First-principles data

calcium aluminum sulfide (CaAl2S4) (space group Cccm); r2SCAN meta-GGA; strongest infrared line wavenumber 395 1/cm; highest infrared intensity among the vibrational modes 877 km/mol; total integrated IR intensity 3248 km/mol; maximum polar LO phonon wavenumber 523 1/cm
MnPtFe6 (space group P-6m2); rev-vdW-DF2; DOS near EF (about ±0.2 eV) 1.327 states/eV per atom; DOS spin polarization near EF -67.75 %; largest on-site spin moment 3.290 Bohr magnetons
yttrium rhodium oxide (YRhO3) (space group Pnma), (100)-oriented surface, top layer 2 O, then Y; r2SCAN meta-GGA; γ_surf 1.84 J m-2
hexagonal La2O3, Hf–Hf complex (Hf_La–Hf_La); HSE06 hybrid DFT; pair binding energy ((Hf_La-Hf_La)[2+] formed from Hf_La[+] + Hf_La[+], > 0 is attractive) 0.19 eV
Zr6C3O2 (space group C2/m); r2SCAN meta-GGA; λep 0.36; relative contribution of the three lowest phonon branches to λ 11 %; superconducting critical temperature Tc 0.21 K; Tc (anisotropic) 0.24 K; McMillan Tc 0.25 K; Tc^AD 0.25 K
intermetallic Fe2Co (space group Cmcm); r2SCAN meta-GGA; absorptive part of the interband relative permittivity at 0.5 eV 25; absorptive part of the interband relative permittivity at 0.75 eV 24; absorptive part of the interband relative permittivity at 1 eV 22; absorptive part of the interband relative permittivity at 1.25 eV 21; absorptive part of the interband relative permittivity at 1.5 eV 19; absorptive part of the interband relative permittivity at 2 eV 18
ordered FeSe0.5S0.5 (space group P4mm), at T = 600 K; r2SCAN+rVV10; median heat-carrier speed in the most thermally conductive direction 1.9 km/s; median relaxation time τ of the heat carriers in the direction of maximum thermal conductivity 5.8 ps
ordered In0.5Al0.5BO3 (space group R-3); r2SCAN meta-GGA; maximum polar LO phonon wavenumber 1421 1/cm